First-principles data

Ti3InN [Pm-3m], neutral Ti vacancy, Ti-rich by DFT-r2SCAN -> formation energy 1.43 eV
orthorhombic MgHfTa [Cmme, orthorhombic] by DFT-r2SCAN -> volume 20.5 Å³ per atom
SrPdSn2Si [I4mm] by DFT-PBEsol -> elastic constant C33 110.8 GPa, elastic constant C44 36.20 GPa, Poisson's ratio (Hill average) 0.324, longitudinal speed of sound in a polycrystal 4.128 km/s, transverse speed of sound in a polycrystal 2.108 km/s, elastic Debye temperature 247.5 K
tetragonal Ta2Cu3 [I4/mmm, tetragonal] by DFT-r2SCAN -> density of states within about 0.2 eV of the Fermi level 0.810 states/eV per atom
tetragonal CoNi4Zn2Si8 [I4/mmm, tetragonal], spin-orbit: if heavy by r²SCAN with the coupling to phonons -> Sommerfeld coefficient γ in r2SCAN, with any correction for spin-orbit coupling 12.72 mJ/(mol K²)
orthorhombic Sr3MgSiN4 [Pnna, orthorhombic] by DFT-r2SCAN -> energy above hull 0.0 meV/atom, cohesive energy 4.55 eV/atom, density 4.32 g/cm³
orthorhombic LaYAgAu [Amm2, orthorhombic] by DFT-r2SCAN -> field gradient Vzz (Ag) 10.6 ×10²¹ V/m², field gradient's asymmetry (Ag) 0.72
orthorhombic Ca5In2Sb6 [Pbam, orthorhombic], temperature: 600 K by r²SCAN+rVV10 -> lattice thermal conductivity 0.76 W/(m K), isotopically pure lattice thermal conductivity 0.77 W/(m K), lattice thermal conductivity in 100 nm grains 0.67 W/(m K), lattice thermal diffusivity 0.56 mm²/s, isochoric heat capacity 1.36 MJ/(m³ K), heat capacity weighted anharmonic linewidth percent of frequency 4.7
SrNiPt [P63/mmc] by DFT-r2SCAN -> plasma frequency 2.08 eV, rms Fermi velocity 3.76 ×10⁵ m/s, resistivity times mean free path 49.0 ×10⁻¹⁶ Ω m², lowest plasma frequency 1.98 eV, highest plasma frequency 2.13 eV, resistivity times mean free path along best axis 40.8 ×10⁻¹⁶ Ω m²
monoclinic Fe4Ge3 [C2/m, monoclinic] by DFT-r2SCAN -> formation energy 0.08 eV per atom
orthorhombic Ti3GeO8 [C222, orthorhombic] by DFT-r2SCAN -> elastic constant (C11) 321 GPa, elastic constant (C12) 150 GPa, elastic constant (C13) 185 GPa, elastic constant (C22) 233 GPa, elastic constant (C23) 150 GPa, elastic constant (C33) 321 GPa
β-uranyl sulfate by DFT-r2SCAN -> field gradient Vzz (U) 90.3 ×10²¹ V/m², field gradient's asymmetry (U) 0.26, field gradient Vzz (S) -0.67 ×10²¹ V/m², field gradient's asymmetry (S) 0.79, quadrupole coupling size (S) 1.13 MHz, highest NQR line (S) 0.622 MHz
CoZr4N5 [I4/m], spins alternating (101) planes by DFT-r2SCAN -> volume 11.7 Å³ per atom
rhombohedral Al3ReO6(11-23) [R-3, rhombohedral] by DFT-r2SCAN -> surface energy 1.71 J/m²
rhombohedral Cs2Pa3UO12 [R-3m, rhombohedral] by DFT-r2SCAN -> volume 20.3 Å³ per atom
FeB-type manganese monoboride [Pnma, orthorhombic] by HSE06+D3 -> net magnetic moment 1.50 μB per atom [lab value: saturation moment per atom 0.96 μB]
triclinic In2O(PO4) [P-1, triclinic], C at the O position, 2i position, fractional coordinates 0.21, 0.18, 0.71 by DFT-HSE06 -> transition level above valence band (-1/-2) 2.30 eV, transition level below conduction band (-1/-2) 1.04 eV
trigonal Sb2Ga2SSe5 [P-3m1, trigonal], under uniaxial strain of -0.5% in the [11-20] direction by r²SCAN+D3(BJ) -> lattice constant a 3.812 Å, lattice constant c 18.85 Å, density 5.690 g/cm³, mean distance to the nearest neighbour 2.664 Å, shortest distance from Sb to its first shell of neighbours 2.738 Å, longest distance from Sb to its first shell of neighbours 2.865 Å
monoclinic CaCo2Sn2 [C2/m, monoclinic] by DFT-r2SCAN -> largest spin moment within a sphere 1.62 μB
tetragonal MgCdSe2 [P-4m2, tetragonal], interstitial Se by r²SCAN+rVV10 with HSE06 band edges -> emission width at 300 K (electron capture at charge +1) 0.32 eV
rhombohedral Ba2CaC6O6N6 [R-3, rhombohedral] by DFT-r2SCAN -> shear modulus 25 GPa, Young's modulus 65 GPa
Ba3V2O7 [I4/mmm] by DFT-r2SCAN -> formation energy -2.96 eV per atom
Ta2Ni(110) on top of CaGa4O7(20-1) by r²SCAN+rVV10 -> shortest distance across 1.94 Å, interface dipole 0.49 eV
CaPS3, 2D form by DFT-r2SCAN -> electron affinity 3.96 eV